DFT results

We ran r2SCAN + SOC on holes in C2H9NO6P2 [P-1] and found that its Seebeck coefficient α for a doping density of 1e+18/cm³ at 600 K is 742 μV K⁻¹, its Seebeck coefficient α for a doping density of 1e+19/cm³ at 600 K is 544 μV K⁻¹, its Seebeck coefficient α for a doping density of 1e+20/cm³ at 600 K is 346 μV K⁻¹ and its Seebeck coefficient α for a doping density of 1e+21/cm³ at 600 K is 153 μV K⁻¹. We ran HSE06 + SOC on CB electrons in CaC2-type barium peroxide and found that its Seebeck coefficient α for a doping density of 1e+18/cm³ at 600 K is -527 μV K⁻¹, its Seebeck coefficient α for a doping density of 1e+19/cm³ at 600 K is -331 μV K⁻¹ and its Seebeck coefficient α for a doping density of 1e+20/cm³ at 600 K is -149 μV K⁻¹. When CB electrons in Nd2Zn6Ge3 [P-62m] is calculated with r2SCAN + SOC (remark: The undoped crystal's own electrons and holes change the coefficient by 10 μV/K or more up to 10²¹ per cm³ at 300 K, up to 10²¹ at 600 K and up to 10²¹ at 900 K, and the second set's often at heavier doping and lower temperature too. Those values hang on the overlap, and on giving electrons and holes the same relaxation time. r2SCAN can close a real gap), the Seebeck coefficient α for a doping density of 1e+18/cm³ at 600 K is -16 μV K⁻¹, the Seebeck coefficient α for a doping density of 1e+19/cm³ at 600 K is -17 μV K⁻¹, the Seebeck coefficient α for a doping density of 1e+20/cm³ at 600 K is -20 μV K⁻¹ and the Seebeck coefficient α for a doping density of 1e+21/cm³ at 600 K is -25 μV K⁻¹. We ran HSE on holes in strontium germanate [P-1] (remark: The holes are so heavy that they may hop rather than move in bands, which the calculation assumes) and found that its Seebeck coefficient α for a doping density of 1e+18/cm³ at 600 K is 766 μV K⁻¹, its Seebeck coefficient α for a doping density of 1e+19/cm³ at 600 K is 567 μV K⁻¹, its Seebeck coefficient α for a doping density of 1e+20/cm³ at 600 K is 368 μV K⁻¹ and its Seebeck coefficient α for a doping density of 1e+21/cm³ at 600 K is 166 μV K⁻¹.